Calculated properties

r2SCAN+rVV10 gives RbBaTaS4 (rubidium barium tantalum sulfide) in #11 a hull distance of 22 meV atom⁻¹, an energy of cohesion of 5.10 eV per atom, a theoretical density of 4.10 g/cm^3 and a DFT+SOC formation energy of -1.712 eV per atom.

r2SCAN+rVV10 predicts that CHO in #2 has a hull distance of 108 meV atom⁻¹, an energy of cohesion of 5.07 eV per atom and a theoretical density of 1.80 g/cm^3.

r2SCAN+rVV10 gives AgIn3Se5 (silver indium selenide) in #1 a hull distance of 1 meV atom⁻¹, an energy of cohesion of 3.33 eV per atom and a theoretical density of 5.59 g/cm^3.

r2SCAN meta-GGA predicts that Na4Pu3SbS8 in #166 has a hull distance of 7 meV atom⁻¹, an energy of cohesion of 4.16 eV per atom, a theoretical density of 5.29 g/cm^3 and a DFT+SOC formation energy of -1.631 eV per atom.

r2SCAN+rVV10 gives C14H16N2O6S2 in P21/c a hull distance of 209 meV atom⁻¹, an energy of cohesion of 4.79 eV per atom and a theoretical density of 1.57 g/cm^3.

r2SCAN+rVV10 predicts that La2AuInSe5 (lanthanum gold indium selenide) in #36 has a hull distance of 73 meV atom⁻¹, an energy of cohesion of 4.62 eV per atom, a theoretical density of 6.98 g/cm^3 and a DFT+SOC formation energy of -1.454 eV per atom.

r2SCAN+U predicts that Sr3CoRhO6 (strontium cobalt rhodium oxide) in #15 has a hull distance of 0.0 meV atom⁻¹ and a theoretical density of 5.87 g/cm^3.

r2SCAN+rVV10 gives SrYAuTe2Se in #63 a hull distance of 63 meV atom⁻¹, an energy of cohesion of 4.45 eV per atom, a theoretical density of 6.96 g/cm^3 and a DFT+SOC formation energy of -1.470 eV per atom.

r2SCAN meta-GGA predicts that RbNaNpO4 (rubidium sodium neptunium oxide) in #107 has a hull distance of 65 meV atom⁻¹, an energy of cohesion of 5.14 eV per atom, a theoretical density of 5.33 g/cm^3 and a DFT+SOC formation energy of -2.661 eV per atom.

r2SCAN+rVV10 gives C5H18Cl3N5O3RuS in #4 a hull distance of 160 meV atom⁻¹, an energy of cohesion of 4.03 eV per atom and a theoretical density of 1.97 g/cm^3.

r2SCAN+U+rVV10 predicts that RbK2TiCl6 in P1 has a hull distance of 52 meV atom⁻¹ and a theoretical density of 2.30 g/cm^3.

r2SCAN+rVV10 gives Ba3Nb2S9 (barium niobium sulfide) in #14 a hull distance of 0.0 meV atom⁻¹, an energy of cohesion of 5.10 eV per atom and a theoretical density of 4.16 g/cm^3.

r2SCAN+U gives Rb2InNpCl6 (rubidium indium neptunium chloride) in #14 a hull distance of 45 meV atom⁻¹ and a theoretical density of 3.53 g/cm^3.

r2SCAN meta-GGA predicts that RbAs4F13 in #82 has a hull distance of 0.0 meV atom⁻¹, an energy of cohesion of 3.71 eV per atom and a theoretical density of 3.62 g/cm^3.

r2SCAN meta-GGA gives Na2Y3(TeO3)4Cl3 in #15 a hull distance of 0.0 meV atom⁻¹, an energy of cohesion of 4.80 eV per atom, a theoretical density of 4.71 g/cm^3 and a DFT+SOC formation energy of -2.224 eV per atom.

Experimentally, K2Ag2SnSe4 (monoclinic) has a density of 4.845 g/cm³ (single crystal, from X-ray cell). r2SCAN+rVV10 predicts that K2Ag2SnSe4 in P2/c has a hull distance of 0.0 meV atom⁻¹, an energy of cohesion of 3.24 eV per atom, a theoretical density of 4.89 g/cm^3 and a DFT+SOC formation energy of -0.747 eV per atom.